First-principles data

VMnB₃ (Cmcm, No. 63) by r2SCAN => maximum spin moment within an atomic sphere 2.21 μB
KGdSe₂ (R-3m, No. 166) by r2SCAN+rVV10 => maximum spin moment within an atomic sphere 6.99 μB
Ca₂Cu(PO₄)₂ (C2/m, No. 12) by r2SCAN+U => maximum spin moment within an atomic sphere 0.72 μB
BaCm(CO₃)₂F (R-3m, No. 166) by r2SCAN => maximum spin moment within an atomic sphere 6.40 μB
ZrTi₂Zn₉ (R-3m, No. 166) by r2SCAN => maximum spin moment within an atomic sphere 0.99 μB
Cs₂PaO₄ (I4/mmm, No. 139) by r2SCAN => maximum spin moment within an atomic sphere 0.26 μB
Hf₅Fe₄Rh (P4/mmm, No. 123) by r2SCAN => maximum spin moment within an atomic sphere 1.20 μB
NiVTe₂ (Cmce, No. 64) by r2SCAN+rVV10 => maximum spin moment within an atomic sphere 1.71 μB, energy by which the best altermagnetic configuration is favored over the best non-altermagnetic one -83 meV per magnetic atom